Crystal	Symmetry	Functional	Entropy of lattice vibrations at 50 K [J/(mol K)]	Entropy of lattice vibrations at 100 K [J/(mol K)]	Entropy of lattice vibrations at 200 K [J/(mol K)]	Entropy of lattice vibrations at 298 K [J/(mol K)]	Entropy of lattice vibrations at 600 K [J/(mol K)]	Entropy of lattice vibrations at 1000 K [J/(mol K)]	measured
TiCuBaS$_{3}$	Cmcm	DFT-r2SCAN	18.6	61.2	136.8	189.6	289.8	365.4	-
In$_{7}$Sr$_{11}$	Fm$\bar{3}$m	DFT-r2SCAN	198	443	734	909	1220	1451	-
FePS	Pmn2$_{1}$	DFT-r2SCAN	0.9	7.8	31.8	54.0	101.1	138.0	-
trirutile Ta$_{2}$ZnO$_{6}$	-	DFT-r2SCAN	16.2	51.3	124.2	185.4	320.4	429.3	-
ZrNiF$_{6}$	R$\bar{3}$	r2SCAN+U	16.0	56.8	136.8	199.2	324.8	424.0	-
HgMgTe$_{2}$	Pmn2$_{1}$	r2SCAN+rVV10	47.2	90.4	148.8	186.4	254.8	305.2	-
InYSe$_{2}$	R$\bar{3}$m	r2SCAN+rVV10	33.6	78.8	139.6	178.0	246.4	297.2	-
RuIrO4	I41md	DFT-r2SCAN	3.0	16.2	52.2	88.2	172.8	244.2	-
RbClO$_{3}$	R3m	DFT-r2SCAN	24.0	61.0	111.0	145.5	218.5	278.0	standard entropy = 151.9 J/(mol K) (298 K)
ferroelectric RbH$_{2}$PO$_{4}$	Fdd2	DFT-r2SCAN	20.0	51.2	102.4	141.6	232.8	316.8	-
Ag$_{3}$YS$_{3}$	R$\bar{3}$	DFT-r2SCAN	65.1	134.4	232.4	296.8	415.1	503.3	-
CrAlGa$_{2}$S$_{6}$	C2/c	DFT-r2SCAN	17	67	171	253	415	540	-
Sm$_{4}$N$_{2}$S$_{3}$	C2/m	DFT-r2SCAN	25.2	82.8	184.5	259.2	405.0	517.5	-
Ca2TiO4	Pnma	DFT-r2SCAN	5.6	28.7	84.7	133.7	238.7	324.1	-
NiC$_{2}$N$_{4}$H$_{2}$	Pnnm	DFT-r2SCAN	6.3	27.0	78.3	122.4	225.9	316.8	-
δ-Y$_{2}$S$_{3}$	P2$_{1}$/m	DFT-r2SCAN	12.0	44.0	105.5	149.0	232.5	295.5	-
RhSb$_{2}$	P2$_{1}$/c	DFT-r2SCAN	9.6	34.8	76.2	103.8	154.8	192.6	-
In2Ge2O7	Fd-3m	DFT-r2SCAN	14	51	132	204	364	497	-
Cu2HgGeTeS3	Cm	DFT-r2SCAN	50.4	117.6	222.4	294.4	428.8	529.6	-
pyrite-type RuO$_{2}$	-	DFT-r2SCAN	0.9	6.0	22.8	41.1	84.0	120.0	-
jadeite (AlNaSi$_{2}$O$_{6}$)	C2/c	DFT-r2SCAN	3	22	77	132	265	381	standard entropy = 133.57 J/(mol K) (jadeite, 298.15 K)
L12 Ir$_{3}$Sc	-	DFT-r2SCAN	15.2	51.2	106.8	143.6	211.6	262.4	-
WZn$_{2}$SrN$_{4}$	I$\bar{4}$2m	DFT-r2SCAN	16.0	54.4	126.4	184.0	304.0	401.6	-
CaGa2O4	P21/c	DFT-r2SCAN	9.8	37.8	94.5	142.1	246.4	331.1	-